{"formula": "cesium hexafluoroarsenate (CsAsF6)", "sg": "R-3, #148", "case": "holes in the valence band", "xc": "HSE06+SOC", "remark": "The holes are so heavy that they may hop rather than move in bands, which the calculation assumes", "thermoelectric power (TEP) at 300 K with doping of 1e+18 per cubic centimetre [μV/K]": 889, "thermoelectric power (TEP) at 300 K with doping of 1e+19 per cubic centimetre [μV/K]": 690, "thermoelectric power (TEP) at 300 K with doping of 1e+20 per cubic centimetre [μV/K]": 492, "thermoelectric power (TEP) at 300 K with doping of 1e+21 per cubic centimetre [μV/K]": 293}
{"formula": "cesium sodium vanadium oxide (Cs2NaVO4)", "sg": "P21/m, #11", "case": "holes in the valence band", "xc": "r2SCAN+SOC", "remark": "The holes are so heavy that they may hop rather than move in bands, which the calculation assumes", "thermoelectric power (TEP) at 300 K with doping of 1e+18 per cubic centimetre [μV/K]": 808, "thermoelectric power (TEP) at 300 K with doping of 1e+19 per cubic centimetre [μV/K]": 609, "thermoelectric power (TEP) at 300 K with doping of 1e+20 per cubic centimetre [μV/K]": 412, "thermoelectric power (TEP) at 300 K with doping of 1e+21 per cubic centimetre [μV/K]": 219}